Simulation summary

Hf2ZrZn3 in P4/mmm | r2SCAN (remark: metallic, and in good metals electrons carry most of the heat) | K/μ: 2.24 | longitudinal wave speed cL: 4.42 km s⁻¹ | vt: 2.34 km s⁻¹ | Debye-averaged speed of sound: 2.61 km s⁻¹ | Debye characteristic temperature: 298 K | lower limit of lattice thermal conductivity: 0.74 W/m·K
SbScTi₂ in Cmcm | r2SCAN (remark: metallic, and in good metals electrons carry most of the heat) | K/μ: 2.05 | longitudinal wave speed cL: 5.45 km s⁻¹ | vt: 2.97 km s⁻¹ | Debye-averaged speed of sound: 3.31 km s⁻¹ | Debye characteristic temperature: 362 K | lower limit of lattice thermal conductivity: 0.85 W/m·K
BFe₂W in Cmcm | r2SCAN (remark: metallic, and in good metals electrons carry most of the heat) | K/μ: 1.64 | longitudinal wave speed cL: 6.27 km s⁻¹ | vt: 3.64 km s⁻¹ | Debye-averaged speed of sound: 4.04 km s⁻¹ | Debye characteristic temperature: 546 K | lower limit of lattice thermal conductivity: 1.6 W/m·K
Al₂₂Mg₇O₄₀ in Cm | r2SCAN | K/μ: 1.82 | longitudinal wave speed cL: 9.88 km s⁻¹ | vt: 5.57 km s⁻¹ | Debye-averaged speed of sound: 6.20 km s⁻¹ | Debye characteristic temperature: 875 K | lower limit of lattice thermal conductivity: 2.6 W/m·K
BiN₃O₉ in P2₁/c | r²SCAN+rVV10 | K/μ: 2.36 | longitudinal wave speed cL: 2.97 km s⁻¹ | vt: 1.55 km s⁻¹ | Debye-averaged speed of sound: 1.73 km s⁻¹ | Debye characteristic temperature: 220 K | lower limit of lattice thermal conductivity: 0.62 W/m·K
GaRh₂Zn in P4/mmm | r2SCAN (remark: metallic, and in good metals electrons carry most of the heat) | K/μ: 2.18 | longitudinal wave speed cL: 5.60 km s⁻¹ | vt: 2.99 km s⁻¹ | Debye-averaged speed of sound: 3.34 km s⁻¹ | Debye characteristic temperature: 419 K | lower limit of lattice thermal conductivity: 1.1 W/m·K
AuLa₅Pt₄ in Immm | r2SCAN (remark: metallic, and in good metals electrons carry most of the heat) | K/μ: 2.67 | longitudinal wave speed cL: 3.34 km s⁻¹ | vt: 1.67 km s⁻¹ | Debye-averaged speed of sound: 1.87 km s⁻¹ | Debye characteristic temperature: 184 K | lower limit of lattice thermal conductivity: 0.41 W/m·K
Sc2HfCo3 in P4/mmm | r2SCAN (remark: metallic, and in good metals electrons carry most of the heat) | K/μ: 1.59 | longitudinal wave speed cL: 5.25 km s⁻¹ | vt: 3.07 km s⁻¹ | Debye-averaged speed of sound: 3.40 km s⁻¹ | Debye characteristic temperature: 405 K | lower limit of lattice thermal conductivity: 1.0 W/m·K
Ba8SrB6N12 in Pm-3m | r2SCAN | K/μ: 2.36 | longitudinal wave speed cL: 4.78 km s⁻¹ | vt: 2.49 km s⁻¹ | Debye-averaged speed of sound: 2.78 km s⁻¹ | Debye characteristic temperature: 312 K | lower limit of lattice thermal conductivity: 0.77 W/m·K
SiTbTi in P4/nmm | r2SCAN (remark: metallic, and in good metals electrons carry most of the heat) | K/μ: 1.57 | longitudinal wave speed cL: 5.23 km s⁻¹ | vt: 3.07 km s⁻¹ | Debye-averaged speed of sound: 3.41 km s⁻¹ | Debye characteristic temperature: 369 K | lower limit of lattice thermal conductivity: 0.84 W/m·K
AlNi₅Te₂ in I4/mmm | r²SCAN+rVV10 (remark: metallic, and in good metals electrons carry most of the heat) | K/μ: 1.43 | longitudinal wave speed cL: 3.58 km s⁻¹ | vt: 2.15 km s⁻¹ | Debye-averaged speed of sound: 2.38 km s⁻¹ | Debye characteristic temperature: 281 K | lower limit of lattice thermal conductivity: 0.69 W/m·K
Cu₂InSr in R3̄m | r2SCAN (remark: metallic, and in good metals electrons carry most of the heat) | K/μ: 2.20 | longitudinal wave speed cL: 3.77 km s⁻¹ | vt: 2.01 km s⁻¹ | Debye-averaged speed of sound: 2.24 km s⁻¹ | Debye characteristic temperature: 234 K | lower limit of lattice thermal conductivity: 0.53 W/m·K
BaIn₂O₄ in P2₁/c | r2SCAN | K/μ: 2.65 | longitudinal wave speed cL: 5.22 km s⁻¹ | vt: 2.61 km s⁻¹ | Debye-averaged speed of sound: 2.93 km s⁻¹ | Debye characteristic temperature: 356 K | lower limit of lattice thermal conductivity: 0.96 W/m·K
Mo₅TaV₄ in P4/mmm | r2SCAN (remark: metallic, and in good metals electrons carry most of the heat) | K/μ: 3.73 | longitudinal wave speed cL: 5.76 km s⁻¹ | vt: 2.56 km s⁻¹ | Debye-averaged speed of sound: 2.89 km s⁻¹ | Debye characteristic temperature: 350 K | lower limit of lattice thermal conductivity: 1.0 W/m·K
Y2AgIn2 in C2/m | r2SCAN (remark: metallic, and in good metals electrons carry most of the heat) | K/μ: 1.96 | longitudinal wave speed cL: 4.14 km s⁻¹ | vt: 2.28 km s⁻¹ | Debye-averaged speed of sound: 2.54 km s⁻¹ | Debye characteristic temperature: 257 K | lower limit of lattice thermal conductivity: 0.56 W/m·K
As₂GeZr₃ in Immm | r2SCAN (remark: metallic, and in good metals electrons carry most of the heat) | K/μ: 1.77 | longitudinal wave speed cL: 5.66 km s⁻¹ | vt: 3.21 km s⁻¹ | Debye-averaged speed of sound: 3.57 km s⁻¹ | Debye characteristic temperature: 389 K | lower limit of lattice thermal conductivity: 0.90 W/m·K